compound  symmetry  case  method  remark  result
CdAg$_{2}$GeS$_{4}$  Pna2$_{1}$, #33  hole carriers  r2SCAN+SOC  -  Seebeck coefficient at 900 K (doping 1e+18 per cm³) 751 μV/K; Seebeck coefficient at 900 K (doping 1e+19 per cm³) 563 μV/K; Seebeck coefficient at 900 K (doping 1e+20 per cm³) 366 μV/K; Seebeck coefficient at 900 K (doping 1e+21 per cm³) 177 μV/K
cubic SrVO3  Pm-3m  -  r2SCAN+U  -  computed band gap 0.00 eV
MgSc2N  P63/mmc  +3% biaxial strain in the (0001) plane  PBEsol  -  density of states within about 0.2 eV of the Fermi level 0.990 states/eV per atom; energy relative to the unstrained cell 19.78 meV/atom; mean in-plane stress, positive in tension 5.936 GPa
V$_{2}$MgO$_{4}$  I4$_{1}$/amd, #141  In atom occupying a Mg lattice site, 1 in 4  r2SCAN  not the ground state  density of states within about 0.4 eV of the Fermi level 0.360 states/eV per atom; spin polarisation near the Fermi level 99.85 %; net spin moment of the cell 17 μB; largest spin moment on one atom 1.787 μB
Zn$_{6}$CuRu  Cmmm, #65  -  r2SCAN  -  colour CIELAB (L*) 76; colour CIELAB (a*) 5; colour CIELAB (b*) -1; colour CIELAB (C*) 5
ordered CdTe$_{0.75}$Se$_{0.25}$  P$\bar{4}$3m, #215  -  HSE06  -  computed least direct gap 1.44 eV
melilite-type Be$_{2}$Nd$_{2}$SiO$_{7}$  -  at 300 K  r2SCAN  -  median free path (heat carriers) 87 nm; median speed (heat carriers) 3.7 km/s; median lifetime (heat carriers) 24 ps
MoMg$_{3}$N$_{4}$  Pmn2$_{1}$, #31  Mg monovacancy, site 2a at 0 0.16 0, in equilibrium with the phases into which the crystal would decompose  r2SCAN with HSE06 band edges  further charges may be stable  formation energy with Fermi level at valence band top (charge -1) 7.08 eV; formation energy with Fermi level at valence band top (charge -2) 8.55 eV
RbCaF$_{3}$(110) [Pm$\bar{3}$m] on a CdCN$_{2}$(01$\bar{1}$2) [R$\bar{3}$m] substrate  -  -  r2SCAN+rVV10  -  work of separation 0.728 J/m²; shortest distance across 2.25 Å; interface dipole -0.0972 eV
P-421c Pd4S(001) on I4/mmm VNi3(001)  -  -  r2SCAN+rVV10  -  work of separation 4.62 J/m²; shortest distance across 2.44 Å; contact potential -0.20 eV
InPtTi  P$\bar{6}$2m, #189  -  r2SCAN  -  computed band gap 0.00 eV
NiLaSb  F$\bar{4}$3m, #216  (100) face, outermost layer a half layer of Ni, subsurface LaSb, from the bulk band edges  HSE06  -  surface ionization energy 3.71 eV